Computed values

crystal; space group; method; total moment μ_tot [μB per formula unit]
U2AsN2; P-3m1; DFT (r2SCAN); 3.0